Simulation summary

* BaY2CoO5 (space group No. 62): r²SCAN+U shifted to the HSE06 gap n (E ∥ a, λ = 589 nm) 2.07, index of refraction along b at a wavelength of 589 nm 2.03, refractive index nc at 589 nm 2.05
* NaLiZnP2O7 (space group No. 20): r²SCAN shifted to the HSE06 gap n (E ∥ a, λ = 589 nm) 1.57, index of refraction along b at a wavelength of 589 nm 1.56, refractive index nc at 589 nm 1.57
* Rb3Ag3MgBr8 (space group No. 166): r²SCAN+rVV10 shifted to the HSE06 gap no(589 nm) 1.85, refractive index nc at 589 nm 1.83
* BaGe(SO4)2 (space group No. 166): r²SCAN shifted to the HSE06 gap no(589 nm) 1.85, refractive index nc at 589 nm 1.84
* Rb3Sn2Br4Cl3 (space group Imm2): r²SCAN+rVV10 shifted to the HSE06 gap n (E ∥ a, λ = 589 nm) 2.40, index of refraction along b at a wavelength of 589 nm 2.08, refractive index nc at 589 nm 2.35
* K4Ce3ScS8 (space group No. 166): r²SCAN+rVV10 shifted to the HSE06 gap no(589 nm) 2.15, refractive index nc at 589 nm 2.01
* ZnAlAsSe (space group No. 160): r²SCAN shifted to the HSE06 gap no(589 nm) 2.84, refractive index nc at 589 nm 2.87
* KLi2SbI6 (space group R-3): r²SCAN+rVV10 shifted to the HSE06 gap no(589 nm) 2.42, refractive index nc at 589 nm 2.30